Calculated properties

1. MnLiNa2As2 (Ibam, No. 72): PBEsol+DMFT at 600 K with a fixed double counting, paramagnetic energy gap from paramagnetic DMFT 0.0 eV, highest DMFT-calculated instantaneous local moment along the quantization axis 3.70 Bohr magnetons, DMFT local moment m_loc on long timescales 3.51 Bohr magnetons
2. Ti4Fe4La8SiAs3N12 (P4mm, No. 99), double counting: fixed, bands: pbesol, kelvin: 600: PBEsol+DMFT at 600 K with a fixed double counting, paramagnetic energy gap from paramagnetic DMFT 0.0 eV, DMFT mass enhancement 2.54, electronic specific heat coefficient γ per formula unit from dynamical mean-field theory 76.1 mJ/(mol K²), largest long-lived local moment of the paramagnet along a single axis from dynamical mean-field theory 1.23 Bohr magnetons, highest DMFT-calculated instantaneous local moment along the quantization axis 2.13 Bohr magnetons
3. Co8Cu9Se16 (I-42m, No. 121), double counting: fixed, bands: pbesol, kelvin: 600: PBEsol+DMFT at 600 K with a fixed double counting, paramagnetic energy gap from paramagnetic DMFT 0.0 eV, DMFT mass enhancement 1.60, electronic specific heat coefficient γ per formula unit from dynamical mean-field theory 114.7 mJ/(mol K²), largest long-lived local moment of the paramagnet along a single axis from dynamical mean-field theory 0.74 Bohr magnetons, highest DMFT-calculated instantaneous local moment along the quantization axis 1.62 Bohr magnetons
4. Ga6Fe6Zr (Immm, No. 71): PBEsol+DMFT at 600 K with a fixed double counting, paramagnetic energy gap from paramagnetic DMFT 0.0 eV, DMFT mass enhancement 3.87, electronic specific heat coefficient γ per formula unit from dynamical mean-field theory 261.1 mJ/(mol K²), highest DMFT-calculated instantaneous local moment along the quantization axis 2.19 Bohr magnetons, largest long-lived local moment of the paramagnet along a single axis from dynamical mean-field theory 1.50 Bohr magnetons